Compound & Space group & Case & Theory & Remark & Result \\
\hline
K3AcU2Te6 & C2/m, monoclinic & - & r²SCAN+rVV10 & - & formation energy relative to the convex hull 5 meV/atom; atomization energy per atom 4.22 eV/atom; ρ 5.72 g/cm³; formation energy per atom including spin-orbit coupling -1.384 eV/atom \\
Ru5PtGa6 & Immm, orthorhombic & - & r2SCAN meta-GGA & metallic, and in good metals electrons carry most of the heat & Pugh's ratio B/G 2.17; longitudinal speed of sound 5.63 km/s; shear sound velocity 3.01 km/s; average elastic wave velocity vm 3.36 km/s; Debye temperature 419 K; minimal lattice thermal conductivity (k_min) 1.1 W/m-K \\
In2TeSe & P-3m1, trigonal & 2D form, 1L & SevenNet-0+D3(BJ) (machine-learned potential) & - & cleaving energy 0.32 J m⁻² \\
wurtzite CdSe & P63mc & interstitial Cd, in the growth that favours it most & r²SCAN+rVV10 with HSE06 band edges & further charges may be stable & defect formation energy at the valence band maximum (q = +2) -1.01 eV; defect formation energy at the valence band maximum (q = +1) 0.32 eV; defect formation energy at the valence band maximum (q = 0) 1.88 eV \\
MgH2 (110) with a NaCl (100) overlayer, coincidence cell 2 & - & - & r²SCAN+rVV10 & - & interface separation energy 0.295 J m⁻²; d_min (film–substrate) 2.23 angstrom; potential step due to the interface dipole -0.987 eV \\
AgGa2Se4 & P-42m, tetragonal & Cu-for-Ag substitution, 1-in-4 replacement & r2SCAN meta-GGA & - & a-axis lattice constant 5.319 angstrom; length of lattice vector c 6.159 angstrom; average bond length at the dopant site (4 nearest neighbors) 2.417 angstrom; ΔV_atom/V_atom -2.299 % \\
CaTa4O11 & P6_322, hexagonal & - & r2SCAN meta-GGA & - & percent expansion of the a axis for 1% volume expansion 0.36; percentage change in lattice constant c for a volume change of 1% 0.28 \\
Ca3CoN3 & P6_3/m, hexagonal & - & r2SCAN meta-GGA & - & bulk modulus B 85 GPa \\